Computed values

## CsCu2Se2 in I4/mmm
r2SCAN results
E_hull: 0.0 meV atom⁻¹
E_coh: 3.36 eV per atom
electronic density of states at the Fermi level N(EF): 0.52 per eV per atom
band-structure Sommerfeld coefficient γ_band: 6.20 mJ/(mol K²)
density: 5.77 g/cc

## Ta3GeB in Cmcm
r2SCAN results
E_hull: 61 meV atom⁻¹
E_coh: 7.34 eV per atom
electronic density of states at the Fermi level N(EF): 0.26 per eV per atom
band-structure Sommerfeld coefficient γ_band: 3.00 mJ/(mol K²)
density: 13.88 g/cc
formation energy per atom including spin-orbit coupling: -0.562 eV per atom

## CaMnSbO6 in P-31c
r2SCAN+U results
entropy of lattice vibrations at 50 K: 11.7 J/(mol K)
entropy of lattice vibrations at 100 K: 41.4 J/(mol K)
entropy of lattice vibrations at 200 K: 109.8 J/(mol K)
entropy of lattice vibrations at 298 K: 171.0 J/(mol K)
entropy of lattice vibrations at 600 K: 306.0 J/(mol K)
entropy of lattice vibrations at 1000 K: 415.8 J/(mol K)

## Nb-Bi-O glass (cation ratio Nb:Bi = 73:27)
r2SCAN+rVV10 results
remark: a learned potential made the glass
S_vib at room temperature: 2.62 k_B per atom
E_ZPE: 66.8 meV atom⁻¹

## CuNiSb in F-43m
PBEsol+DMFT results
Sommerfeld parameter γ: 3.927 mJ/(mol K²)

## Sc6NiPt5 in Cmmm
r2SCAN results
E_hull: 9 meV atom⁻¹
E_coh: 5.94 eV per atom
electronic density of states at the Fermi level N(EF): 0.56 per eV per atom
band-structure Sommerfeld coefficient γ_band: 15.8 mJ/(mol K²)
density: 10.37 g/cc
formation energy per atom including spin-orbit coupling: -1.152 eV per atom

## ScNiAs in F-43m
r2SCAN, harmonic results
first phonon band gap edge ratio from r2SCAN (upper/lower, 1 when there is no gap): 1.17
r2SCAN ZPE: 37.4 meV atom⁻¹
lattice vibrational entropy (r2SCAN, T = 298 K): 83.7 J/(mol K)

## RbCrTeO6 in P312, at 10 GPa
PBEsol+DMFT results
Sommerfeld parameter γ: 43.893 mJ/(mol K²)

## Ni3In with 4/18 substitution of Ni atoms by Cu and 2/6 substitution of In atoms by Zn
r2SCAN results
(V_compound − V_elements)/V_elements: -9.90 %
formation enthalpy: -0.0572 eV/atom
energy above competing phases: 0.059 eV/atom

## Ti3SiC2 in P6_3/mmc
r2SCAN with the coupling to phonons results
Sommerfeld constant from r2SCAN with any spin-orbit coupling correction included: 7.24 mJ/(mol K²)
experiment: Sommerfeld coefficient = 5.208 mJ/(mol K²)

## AuPd2Sn in P4/mmm, at the lattice parameters of AuAg2Sn
PBEsol+DMFT results
Sommerfeld parameter γ: 4.900 mJ/(mol K²)

## Ti4MoIr3 in Fmmm
PBEsol+DMFT results
Sommerfeld parameter γ: 13.112 mJ/(mol K²)

## BaRh in Pnma
r2SCAN results
E_hull: 0.0 meV atom⁻¹
E_coh: 3.96 eV per atom
electronic density of states at the Fermi level N(EF): 0.45 per eV per atom
band-structure Sommerfeld coefficient γ_band: 2.12 mJ/(mol K²)
density: 6.63 g/cc

## SmCoSi in P4/nmm, double counting: fixed, bands: r2scan, kelvin: 600
r2SCAN+DMFT at 600 K with a fixed double counting results
remark: 4f levels left out
DMFT magnetic-ion character of the band-edge states (lesser of the two edge values, 0 if there is no gap or a broad band defines it): 0.00 %
electronic heat capacity coefficient by DMFT: 8.7 mJ/(mol K²)

## La2AuGa3Al4 in P-4m2
r2SCAN results
E_hull: 41 meV atom⁻¹
E_coh: 4.03 eV per atom
electronic density of states at the Fermi level N(EF): 0.23 per eV per atom
band-structure Sommerfeld coefficient γ_band: 5.5 mJ/(mol K²)
density: 6.43 g/cc
formation energy per atom including spin-orbit coupling: -0.625 eV per atom

## BaWO4 in I41/amd
r2SCAN results
entropy of lattice vibrations at 50 K: 24.0 J/(mol K)
entropy of lattice vibrations at 100 K: 61.8 J/(mol K)
entropy of lattice vibrations at 200 K: 121.8 J/(mol K)
entropy of lattice vibrations at 298 K: 165.0 J/(mol K)
entropy of lattice vibrations at 600 K: 254.4 J/(mol K)
entropy of lattice vibrations at 1000 K: 326.4 J/(mol K)
experiment: BaWO4 (tetragonal, I41/a): standard entropy = 152 J/(mol K)

## CoNi2 in Cmcm
PBEsol+DMFT results
Sommerfeld parameter γ: 60.60 mJ/(mol K²)

## Ca3Ag2Au4 in C2/m
r2SCAN results
E_hull: 31 meV atom⁻¹
E_coh: 3.47 eV per atom
electronic density of states at the Fermi level N(EF): 0.31 per eV per atom
band-structure Sommerfeld coefficient γ_band: 6.66 mJ/(mol K²)
density: 9.13 g/cc
formation energy per atom including spin-orbit coupling: -0.613 eV per atom

## Sc3Pd4Zn in R-3m
r2SCAN results
E_hull: 21 meV atom⁻¹
E_coh: 4.58 eV per atom
electronic density of states at the Fermi level N(EF): 0.57 per eV per atom
band-structure Sommerfeld coefficient γ_band: 10.80 mJ/(mol K²)
density: 7.72 g/cc

## YZrIn6 in P4/mmm
r2SCAN results
E_hull: 19 meV atom⁻¹
E_coh: 3.44 eV per atom
electronic density of states at the Fermi level N(EF): 0.35 per eV per atom
band-structure Sommerfeld coefficient γ_band: 6.56 mJ/(mol K²)
density: 7.70 g/cc

## ErGa2 in P6/mmm
r2SCAN results
E_hull: 0.0 meV atom⁻¹
electronic density of states at the Fermi level N(EF): 0.34 per eV per atom
band-structure Sommerfeld coefficient γ_band: 2.43 mJ/(mol K²)
density: 8.42 g/cc

## Er5Ir4Si10 in P4/mbm
r2SCAN results
remark: 4f levels left out
E_hull: 12 meV atom⁻¹
electronic density of states at the Fermi level N(EF): 0.35 per eV per atom
band-structure Sommerfeld coefficient γ_band: 15.6 mJ/(mol K²)
density: 9.43 g/cc
formation energy per atom including spin-orbit coupling: -0.949 eV per atom

## TiP4 in C2/m
PBEsol+DMFT results
Sommerfeld parameter γ: 8.170 mJ/(mol K²)

## NdCoGe in P4/nmm, double counting: fixed, bands: pbesol, kelvin: 600
PBEsol+DMFT at 600 K with a fixed double counting results
remark: 4f levels left out
DMFT magnetic-ion character of the band-edge states (lesser of the two edge values, 0 if there is no gap or a broad band defines it): 0.00 %
electronic heat capacity coefficient by DMFT: 18.9 mJ/(mol K²)

## K3U2ZrO9 in P3m1
r2SCAN+U results
heat capacity Cv at 50 K: 69 J/(mol K)
heat capacity Cv at 100 K: 176 J/(mol K)
heat capacity Cv at 200 K: 279 J/(mol K)
heat capacity Cv at 298 K: 320 J/(mol K)
heat capacity Cv at 600 K: 357 J/(mol K)
heat capacity Cv at 1000 K: 368 J/(mol K)

## MgRh2Al in P4/mmm
PBEsol results
lowest q = 0 optical phonon frequency ν_opt (minus sign if imaginary): 132.3 cm⁻¹
mean coefficient of linear thermal expansion at room temperature: 9.486 ppm/K
CTE perpendicular to c at room temperature: 9.492 ppm/K
αc at room temperature: 9.472 ppm/K
mode-averaged Grüneisen parameter at room temperature: 1.796
isobaric heat capacity at room temperature: 91.48 J/(mol K)

## Ca7Ge2S6 in R-3m
r2SCAN+rVV10, harmonic, at constant volume results
harmonic heat capacity CV at 298 K (r2SCAN): 345 J/(mol K)

## ordered Hf0.5Ti0.5Ge0.5Si1.5 in C2
PBEsol+DMFT results
Sommerfeld parameter γ: 2.598 mJ/(mol K²)

## Pd2AgGa in P4/mmm
PBEsol+DMFT results
Sommerfeld parameter γ: 2.760 mJ/(mol K²)

## Ba2PtAu in Amm2
r2SCAN, harmonic, at constant volume results
harmonic heat capacity CV at 298 K (r2SCAN): 98.8 J/(mol K)

## V2IrC, (11-20) film, about 7 Å thick (on the ordered crystal's own axes)
PBEsol+DMFT results
Sommerfeld parameter γ: 10.372 mJ/(mol K²)

## Sc2IrRhPt2Zn2 in P-4m2
PBEsol+DMFT results
Sommerfeld parameter γ: 7.360 mJ/(mol K²)